DFT-r2SCAN predicts that Au4 Pd3 Sc2 (space group #12) has an imaginary dielectric function ε2 (interband only) at 3 eV of 18 and an imaginary dielectric function ε2 (interband only) at 5 eV of 7.0. DFT-r2SCAN gives Ta5CuS (space group F-43m) an imaginary dielectric function ε2 (interband only) at 3 eV of 18 and an imaginary dielectric function ε2 (interband only) at 5 eV of 14.